compound & system & theory & remark & maximum directional κ_L at 300 K from the r2SCAN+U phonon Boltzmann transport equation [W/mK] & κ_l,avg (300 K, isotopically pure, BTE, r²SCAN+U) [W/mK] & κ_L along a at 300 K (BTE, r2SCAN+U) [W/mK] & b-axis lattice thermal conductivity κ_l at T = 300 K from Boltzmann transport theory at the r²SCAN+U level [W/mK] & c-axis lattice thermal conductivity at 300 K from the Boltzmann transport equation with r2SCAN+U [W/mK] \\
\hline
spinel nickel orthogermanate & temperature: 300 & r²SCAN+U & without scattering by spins & 35.89 & 37.11 & 35.89 & 35.89 & 35.89 \\